DFT results

crystal, space group, method, result
NiMn2Te6, P-31m, r²SCAN+rVV10, energy above hull (E_hull) 36 meV atom⁻¹; atomization energy per atom 3.30 eV/atom; electronic density of states at the Fermi level N(EF) 0.39 per eV per atom; Sommerfeld constant without mass enhancement 8.28 mJ/(mol K²); mass density 6.81 g cm⁻³; SOC-corrected formation energy -0.321 eV/atom
Zr₅C₄O, R-3m, DFT-r2SCAN, energy above hull (E_hull) 49 meV atom⁻¹; atomization energy per atom 7.57 eV/atom; electronic density of states at the Fermi level N(EF) 0.30 per eV per atom; Sommerfeld constant without mass enhancement 7.1 mJ/(mol K²); mass density 6.67 g cm⁻³
AlGa₂BaSi, Imm2, DFT-r2SCAN, energy above hull (E_hull) 65 meV atom⁻¹; atomization energy per atom 3.57 eV/atom; electronic density of states at the Fermi level N(EF) 0.20 per eV per atom; Sommerfeld constant without mass enhancement 2.40 mJ/(mol K²); mass density 5.01 g cm⁻³
AuBa₄Se₃, Pmmm, r²SCAN+rVV10, energy above hull (E_hull) 83 meV atom⁻¹; atomization energy per atom 4.50 eV/atom; electronic density of states at the Fermi level N(EF) 0.52 per eV per atom; Sommerfeld constant without mass enhancement 9.76 mJ/(mol K²); mass density 5.64 g cm⁻³; SOC-corrected formation energy -1.902 eV/atom